Computed values

crystal	symmetry	theory	isochoric heat capacity (50 K) [J/(mol K)]	isochoric heat capacity (100 K) [J/(mol K)]	isochoric heat capacity (200 K) [J/(mol K)]	isochoric heat capacity (298 K) [J/(mol K)]	isochoric heat capacity (600 K) [J/(mol K)]	isochoric heat capacity (1000 K) [J/(mol K)]
monoclinic Ba2Gd2Si4O13	C2/c	r²SCAN	69	164	290	365	464	500